First-principles data

hexagonal V₂AlC(0001) contact to orthorhombic YF₃(010)
functional: r2SCAN+rVV10 with HSE06 band edges
remark: this method failed a lab check: a barrier's change between two metals on one substrate
φBn: 3.23 eV
φBp: 7.08 eV

Cu(001) on ZnO(10−10) (wurtzite type)
functional: r2SCAN+rVV10 with HSE06 band edges
φBn: 0.26 eV
experiment: Cu on ZnO: Schottky barrier for electrons 0.45 eV (nonpolar face, vacuum-cleaved, I-V)

OsO2 on InGaP2(110)
functional: r2SCAN with HSE06 band edges
remark: this method failed its lab check
φBn: 0.92 eV
φBp: 0.81 eV

RhGa on β-Ga2O3(010)
functional: r2SCAN with HSE06 band edges
remark: this method failed its lab check
φBn: 0.40 eV
φBp: 3.79 eV

hexagonal WC(10-10) contact to cubic SrTiO₃(110)
functional: r2SCAN+rVV10 with HSE06 band edges
remark: this method failed a lab check: a barrier's change between two metals on one substrate
φBn: 0.12 eV
φBp: 3.22 eV

V(110) on AlF₃(11−20) (rhombohedral trifluoride type)
functional: r2SCAN+rVV10 with HSE06 band edges
φBn: 3.30 eV

cubic ErSb(100) contact to orthorhombic BaTiO₃(100)
functional: r2SCAN+rVV10 with HSE06 band edges
remark: this method failed a lab check: a barrier's change between two metals on one substrate; 4f levels left out
φBn: 0.17 eV
φBp: 3.35 eV

cubic LuPd(110) contact to orthorhombic SrCaSn(100)
functional: r2SCAN+rVV10 with HSE06 band edges
remark: this method failed a lab check: a barrier's change between two metals on one substrate
φBn: 0.181 eV
φBp: 0.438 eV